Simulation summary

Formula  Symmetry  Method  Lattice thermal conductivity along a at 300 K by the Boltzmann equation in r2SCAN [W/(m K)]  Lattice thermal conductivity along b at 300 K by the Boltzmann equation in r2SCAN [W/(m K)]  Lattice thermal conductivity along c at 300 K by the Boltzmann equation in r2SCAN [W/(m K)]  Free path beyond which half of the heat is carried at 300 K by the Boltzmann equation in r2SCAN [nm]  Mean lattice thermal conductivity with one isotope of each element at 300 K by the Boltzmann equation in r2SCAN [W/(m K)]  Share of the heat-carrying phonons' scattering that is by four-phonon collisions at 300 K by the Boltzmann equation in r2SCAN [%]
LiAlTe2  I-42d  r2SCAN  6.38  6.38  8.62  113.7  7.44  14.0
Ruddlesden–Popper Ti3Sr4O10  -  r2SCAN  4.89  4.89  2.21  2.0  4.01  16.9